Calculated properties

formula  symmetry  method  result
MgSn3Se4  Cmmm  r2SCAN-L  cell volume (16 atoms) 413.8 Å³; volume per atom 25.86 Å³
C3H2N2O3  P21/c  r2SCAN+rVV10  unit cell volume (Z = 4) 419.2 Å³
Nb12InSi4C6Bi  P-6  r2SCAN meta-GGA  conventional cell volume 353.3 Å³; number of formula units Z 1
InB2N3  P-6m2  rev-vdW-DF2  unit cell volume 152.7 Å³; number of formula units Z 2; volume per atom 12.73 Å³
SnIBr  P4/nmm  PET-OMat-S (machine-learned potential)  volume of the conventional unit cell (6 atoms) 220.5 Å³; volume per atom 36.76 Å³
Li2CoGeO4  Pmn21  r2SCAN meta-GGA  volume of the unit cell (16 atoms) 171.5 Å³
MnPt  Pnma  r2SCAN meta-GGA  unit-cell volume (Z = 4) 118.6 Å³
SrMgNb2O6  P4/mmm  DFT-LDA  unit-cell volume 124.5 Å³; number of formula units Z 1